Simulation summary

Calculations on Gd3Ni6Ga2 [Im-3m] with DFT (r2SCAN) yield an E_above_hull of 0.0 meV per atom, a crystal binding energy relative to isolated atoms of 4.63 eV per atom, a total density of states (TDOS) at EF of 0.37 per eV per atom, an unrenormalised electronic heat capacity coefficient of 9.5 mJ/(mol K²) and a density of 9.13 g/cm3.